Within LAK, HfVTa4Si4 [P4/m, #83] (remark: doubtful: it includes the strain energy of another functional's geometry) is found to have a formation energy of -0.6 eV per atom.
Within DFT-PBEsol, In4AlPN4 [Imm2, #44] is found to have a formation energy of -0.2 eV per atom.